With r²SCAN, we obtain for LiCdHgGaTe4 in I-4 a m_h* (harmonic average over directions) of 0.266 m₀ and a LiHg2GaTe4–LiCd2GaTe4 mixing energy (I-42m endmembers as reference) of 0.919 meV atom⁻¹. With PBEsol+DMFT, we obtain for CrMn2Br6 in C2/m a largest long-lived d-shell local moment in the paramagnetic state of 4.869 Bohr magnetons and a maximum equal-time d-shell moment of 4.882 Bohr magnetons. With r²SCAN+U, we obtain for the (010) surface of SmCoO3 perovskite (outermost layer a half-occupied layer of Co, subsurface O, from the bulk band edges) (remark: 4f levels left out) a surface ionization potential (IP) of 6.3 eV. With r²SCAN+rVV10, we obtain for 3R-GaSe (at T = 300 K) a median group speed of heat-carrying modes in the direction of best heat conduction of 1.9 km s⁻¹ and a median lifetime of phonons carrying heat along the best-conducting direction of 43 ps. With PET-MAD-S 1.6+D3(BJ) (machine-learned potential), we obtain for Cd4S2SeTe in Pmm2 a total energy with respect to the P-4m2-ordered phase of -3.104 meV atom⁻¹. Calculations on Al substituting for Si (Al_Si) in Cu2HgSiTe2S2 in C2 with r²SCAN with HSE06 band edges yield an ε(0/-1) − E_v of 0.02 eV and an E_c − ε(0/-1) of 0.99 eV. With r²SCAN + SOC, we obtain for p-type transport in Ca3AsP in P2_1/c (remark: The undoped crystal's own electrons and holes change the coefficient by 10 μV/K or more up to 10¹⁸ per cm³ at 900 K, and the second set's often at heavier doping and lower temperature too. Those values hang on the gap, and on giving electrons and holes the same relaxation time. r2SCAN usually makes a gap too narrow. HSE06 gives these bands a gap of 1.48 eV) a Seebeck coefficient at 300 K and a carrier concentration of 1e+18 cm⁻³ of 552 μV/K, a Seebeck coefficient at 300 K and a carrier concentration of 1e+19 cm⁻³ of 355 μV/K, a Seebeck coefficient at 300 K and a carrier concentration of 1e+20 cm⁻³ of 170 μV/K and a Seebeck coefficient at 300 K and a carrier concentration of 1e+21 cm⁻³ of 73 μV/K. With r²SCAN, we obtain for ScAl3N4 in Cm (remark: signs depend on the cell's orientation) an electronic contribution to the Pockels coefficient r23 of -1.37 pm/V, an electronic contribution to the Pockels coefficient r42 of -1.35 pm/V, an electronic contribution to the Pockels coefficient r53 of -0.54 pm/V, an electronic contribution to the Pockels coefficient r31 of -0.55 pm/V, an electronic contribution to the Pockels coefficient r11 of -0.32 pm/V and an electronic contribution to the Pockels coefficient r33 of 0.00 pm/V. Calculations on ScAlN2 in Pmc2_1 with r²SCAN yield a spontaneous electric polarisation (P_s) of 92.4 μC/cm², a ferroelectric switching barrier (upper bound) of 17.5 meV atom⁻¹, a polar well depth ΔE per atom (upper bound) of 17.5 meV atom⁻¹, an upper bound on the ideal switching field of 6.6 MV/cm and a nonpolar reference energy per atom above the polar state of 17.5 meV atom⁻¹. Calculations on Ba2Pd2Al in C2/c with r²SCAN yield a real permittivity ε′ at 633 nm of -4.8 and an imaginary part of the dielectric function at 633 nm of 14. With r²SCAN, we obtain for Sc5Ge3 in P6_3/mcm (uniaxial strain ∥ [1-100]: +2.4%) an atomic volume of 20 Å^3/atom. Calculations on YAg2BiSe4 in P2/m with r²SCAN yield a band gap pressure coefficient of -26.8 meV/GPa, a calculated band gap volume deformation potential of 1.62 eV, a calculated dE_g^dir/d ln V of 0.13 eV and a bulk modulus B of 60.2 GPa. With r²SCAN with HSE06 band edges, we obtain for a Si-site vacancy (V_Si) in MgSiP2 in Pna2_1 (growth conditions most conducive to defect formation) (remark: further charges may be stable) a formation energy at the VBM for charge state +4 of 1.78 eV, a formation energy at the VBM for charge state +3 of 1.17 eV, a formation energy at the VBM for charge state +2 of 0.84 eV, a formation energy at the VBM for charge state +1 of 1.59 eV, a formation energy at the VBM for charge state 0 of 2.35 eV and a formation energy at the VBM for charge state -1 of 4.64 eV. With r²SCAN with HSE06 band edges, we obtain for a Na-site vacancy (V_Na) in Na5Hf2F13 in C2/m (4i site at (0.16, 0, 0.43)) (remark: further charges may be stable) a zero-phonon line for electron capture in charge state 0 of 6.25 eV, a Franck-Condon shift d_FC for capture of an electron by a center of charge 0 of 3.02 eV, an average phonon energy for electron capture in charge state 0 of 49 meV, a lower bound on the HR factor for electron capture at charge 0 of 61.1, a classical barrier for nonradiative electron capture in the 0 charge state of 0.86 eV and an E_em (radiative e⁻ capture, initial charge 0) of 3.23 eV. With HSE06, we obtain for GaCrF5 in C2/c a calculated E_g^dir of 3.66 eV. Calculations on Li2SiSeS2 in Cmc21 with HSE06 yield a calculated electronic band gap of 4.0 eV. With HSE06 + SOC, we obtain for holes in ScSnNbO6 in P42nm a Seebeck coefficient at 300 K and a carrier concentration of 1e+18 cm⁻³ of 568 μV/K, a Seebeck coefficient at 300 K and a carrier concentration of 1e+19 cm⁻³ of 371 μV/K, a Seebeck coefficient at 300 K and a carrier concentration of 1e+20 cm⁻³ of 184 μV/K and a Seebeck coefficient at 300 K and a carrier concentration of 1e+21 cm⁻³ of 49 μV/K. With PBEsol, we obtain for the (221) surface of A15 V3Si in Pm-3n a surface energy per unit area of 2.9 J/m². Calculations on titanite-type CaGe2O5 in C2/c with HSE06 yield a calculated minimum direct band gap of 4.673 eV. Calculations on elpasolite K2LiInF6 with r²SCAN yield an average QTAIM atomic volume of K of 18.2 Å3, an average QTAIM atomic volume of Li of 3.0 Å3, an average QTAIM atomic volume of In of 10.7 Å3 and an average QTAIM atomic volume of F of 14.7 Å3. With r²SCAN, we obtain for UPt in Cmcm a magnetic moment of 0.0 μB/atom. Measurements on UPt (Cmcm) find a saturation moment per atom of 0.113 μB (CrB type). With r²SCAN+rVV10, we obtain for ScPt(110) on top of orthorhombic perovskite BaTiO3(010) (remark: this method failed a lab check: work of separation) an ideal work of separation of 2.11 J/m². Calculations on LiCoCl3 in Cmc2_1 (treated as non-magnetic) with rev-vdW-DF2 yield a total energy with respect to the ferromagnetically initialised solution of 999.5 meV per Co atom. Calculations on In2AsTe in R-3m with r²SCAN+rVV10 yield an atomic volume of 26 Å^3/atom.